First-principles data

| Compound | Space group | Theory | Remark | Result |
|---|---|---|---|---|
| Cd2P2O7 | C2/m | r2SCAN | - | volume of the conventional unit cell 274.6 Å³; number of formula units Z 2 |
| YTiSe | P4/nmm | TM | - | volume of the conventional unit cell 133.2 Å³; number of atoms in the cell 6; volume per atom 22.20 Å³ |
| rocksalt GaN | Fm-3m | PBEsol | - | volume of the conventional unit cell 76.42 Å³; number of formula units Z 4 |
| HfPt2 | I4/mmm | SOGGA | - | volume of the conventional unit cell 99.66 Å³; number of formula units Z 2; volume per atom 16.61 Å³ |
| BaAu4Sb2 | R-3m | PBE | - | volume of the conventional unit cell (hexagonal axes, 21 atoms) 533.7 Å³; volume per atom 25.41 Å³ |
| TiGe2 | Cmcm | r2SCAN | - | volume of the conventional unit cell 192.8 Å³; number of atoms in the cell 12; volume per atom 16.07 Å³ |
| Ga7P6Sb | R3m | SevenNet-0 (machine-learned potential) | - | volume of the conventional unit cell (hexagonal axes) 918.1 Å³; number of atoms in the cell 42 |
| C2H7NS | Cc | rVV10 | - | volume of the conventional unit cell 418.0 Å³; number of formula units Z 4; volume per atom 9.499 Å³ |
| CuIn3As2S2 | P-4m2 | r2SCAN | - | volume of the conventional unit cell 198.0 Å³; number of formula units Z 1 |
| Fe3Co2 | C2/c | r2SCAN | - | volume of the conventional unit cell 197.7 Å³; number of formula units Z 4 |
| Zr3N4 | C2/m | r2SCAN | doubtful: two programs disagree under PBEsol | volume of the conventional unit cell 190.5 Å³; number of formula units Z 2 |
| K2NaMnF6 | I4/m | r2SCAN+U | - | volume of the conventional unit cell (20 atoms) 284.0 Å³ |
| LiBa2NbO6 | Fm-3m | MACE-MPA-0 (machine-learned potential) | - | volume of the conventional unit cell (40 atoms) 573.2 Å³ |
| NaLiO2 | P-6m2 | HSE06 | - | volume of the conventional unit cell (4 atoms) 44.21 Å³ |
| GeSnC2 | R3m | PET-OMAD-S (machine-learned potential) | - | volume of the conventional unit cell (hexagonal axes, 12 atoms) 171.5 Å³ |
| ZrAg4 | C2/m | HSE06 | - | volume of the conventional unit cell (Z = 2) 184.1 Å³ |
| La2CrAl3 | P6_3/mmc | MACE-MPA-0 (machine-learned potential) | - | volume of the conventional unit cell 265.2 Å³; number of formula units Z 2; volume per atom 22.10 Å³ |
| Lu2ZnGe2 | Immm | HSE06 | - | volume of the conventional unit cell 202.4 Å³; number of atoms in the cell 10; volume per atom 20.24 Å³ |
| Ba2LaRuS3O3 | Fmm2 | PBEsol | - | volume of the conventional unit cell 808.8 Å³; number of atoms in the cell 40 |
| K2ZrCl4Br2 | I4/m | HSE06 | - | volume of the conventional unit cell 572.3 Å³; number of atoms in the cell 18; volume per atom 31.80 Å³ |
| CdZn3Te4 | Amm2 | r2SCAN | - | volume of the conventional unit cell 483.0 Å³; number of atoms in the cell 16 |
| SrCdOSe | P63mc | r2SCAN | - | volume of the conventional unit cell 184.9 Å³; number of formula units Z 2; volume per atom 23.11 Å³ |
| NaLaHfZrO6 | Cm | r2SCAN | - | volume of the conventional unit cell 266.5 Å³; number of atoms in the cell 20 |
| GePTe3 | R-3 | r2SCAN+D3(BJ) | doubtful: it relaxed to a cell whose proportions differ from the given one's by over 8% | volume of the conventional unit cell (hexagonal axes, Z = 6) 963.1 Å³ |
| BiRuO3 | R3c | MACE-MPA-0 (machine-learned potential) | - | volume of the conventional unit cell (hexagonal axes) 383.5 Å³; number of formula units Z 6; volume per atom 12.78 Å³ |
| TaMo | Cmmm | r2SCAN+rVV10 | - | volume of the conventional unit cell (4 atoms) 66.20 Å³ |
| Al4TeSeS2 | P1 | HSE06+D3 | - | volume of the conventional unit cell 409.1 Å³; number of atoms in the cell 16 |
| CaBeO2 | P3_121 | r2SCAN | - | volume of the conventional unit cell 125.8 Å³; number of atoms in the cell 12 |
| TiNbN2 | I4_1/amd | rev-vdW-DF2 | - | volume of the conventional unit cell (Z = 4) 163.4 Å³ |
| SbSBr | Pnma | PBE | - | volume of the conventional unit cell (12 atoms) 372.5 Å³; volume per atom 31.04 Å³ |
| RbCdYF6 | P312 | r2SCAN | - | volume of the conventional unit cell 179.7 Å³; number of formula units Z 1; volume per atom 19.96 Å³ |
| NaLiZrF6 | P312 | WC | - | volume of the conventional unit cell 124.7 Å³; number of atoms in the cell 9; volume per atom 13.85 Å³ |